Calculated properties

At the r2SCAN+rVV10 level, monoclinic Rh₂SbTe₆ (space group Pm) shows a unit cell volume of 477.9 Å³, a number of formula units Z of 2 and a volume per atom of 26.55 Å³. According to BEEF-vdW, monoclinic hafnium vanadium telluride (Hf₂VTe₆) (space group C2/m) has a cell volume V (18 atoms) of 569.2 Å³ and a volume per atom of 31.62 Å³.